DFT results

Task: estimate the r²SCAN result for RuAg₃Cl₂F₆ [C2/m].
Answer: magnitude of e²qQ/h at the Cl site 17.0 MHz and highest Cl NQR frequency 9.54 MHz

Task: estimate the r²SCAN+U result for TiMnSr₄O₈ [Cmmm].
Answer: energy above the ground-state hull 0.0 meV/atom and crystal density 5.23 g/cm^3

Task: estimate the r²SCAN result for PdHo₂BaO₅ [P4/mbm].
Answer: V_zz at the Ba nucleus -8.72 ×10²¹ V/m², asymmetry parameter η of the Ba EFG tensor 0.00, magnitude of e²qQ/h at the Ba site 49.7 MHz and highest Ba NQR frequency 24.9 MHz

Task: estimate the r²SCAN+U result for Ni₂Fe₃CrP₆O₂₄ [R3].
Answer: V_zz at the Cr nucleus -6.69 ×10²¹ V/m², asymmetry parameter η of the Cr EFG tensor 0.00, magnitude of e²qQ/h at the Cr site 24.2 MHz and highest Cr NQR frequency 12.1 MHz

Task: estimate the r²SCAN result for NbRh₂Si [P4/mmm].
Answer: free-carrier plasma energy without interband screening 5.22 eV, minimum unscreened ħω_p over polarizations 4.76 eV, position of the lowest plasmon resonance 21.43 eV, solar absorptivity of the opaque material 44 %, daylight transmittance of a 10 nm film 23 % and energy width ΔE of the hyperbolic window 0.00 eV

Q: What does r²SCAN+SOC give for holes in the valence band of SrTiP₂O₈ [C2/c]?
A: The largest ratio of power factor to scattering time at 300 K is 19 ×10¹⁰ W/(m K² s), the largest ratio of power factor to scattering time at 600 K is 28 ×10¹⁰ W/(m K² s) and the largest ratio of power factor to scattering time at 900 K is 28 ×10¹⁰ W/(m K² s).

Task: estimate the r²SCAN result for Ga₂Pd₅Ca₃ [P4/mbm].
Answer: ΔE_f -0.72 eV atom⁻¹

Task: estimate the HSE06+SOC result for holes in the valence band of Ti₄Pd₃CaO₁₂ [Im3̄] (remark: The holes are so heavy that they may hop rather than move in bands, which the calculation assumes).
Answer: Seebeck coefficient at 300 K and a carrier concentration of 1e+18 cm⁻³ 754 uV/K, Seebeck coefficient at 300 K and a carrier concentration of 1e+19 cm⁻³ 556 uV/K, Seebeck coefficient at 300 K and a carrier concentration of 1e+20 cm⁻³ 358 uV/K and Seebeck coefficient at 300 K and a carrier concentration of 1e+21 cm⁻³ 163 uV/K

Q: What does HSE06+BSE give for Rb2SCl6 [Fm-3m]?
A: The ground-state direct-exciton binding energy is 1.034 eV and the photon energy of the first optically allowed exciton resonance is 2.095 eV.

Task: estimate the r²SCAN+SOC result for electrons in rock-salt PbTe [Fm-3m] (remark: The undoped crystal's own electrons and holes change the coefficient by 10 μV/K or more up to 10¹⁸ per cm³ at 300 K, up to 10¹⁹ at 600 K and up to 10¹⁹ at 900 K, and the second set's often at heavier doping and lower temperature too. Those values hang on the gap, and on giving electrons and holes the same relaxation time. r2SCAN usually makes a gap too narrow. HSE06 gives these bands a gap of 0.20 eV).
Answer: Seebeck coefficient at 600 K and a carrier concentration of 1e+18 cm⁻³ -52 uV/K, Seebeck coefficient at 600 K and a carrier concentration of 1e+19 cm⁻³ -150 uV/K and Seebeck coefficient at 600 K and a carrier concentration of 1e+20 cm⁻³ -87 uV/K

Task: estimate the r²SCAN result for a self-trapped hole in Ba2ZnMoO6 [Fm-3m].
Answer: self-trapping energy 0.49 eV, level position above the VBM 1.60 eV, lattice distortion energy 1.11 eV and barrier height for site-to-site hopping 0.19 eV

Q: What does r²SCAN give for NbCu₃Te₂S₂ [Cmm2] (remark: signs depend on the cell's orientation)?
A: The electronic term of the EO tensor element r51 is -1.87 pm/V, the electronic term of the EO tensor element r33 is 1.83 pm/V, the electronic term of the EO tensor element r13 is -1.60 pm/V, the electronic term of the EO tensor element r23 is 0.52 pm/V and the electronic term of the EO tensor element r42 is 0.52 pm/V.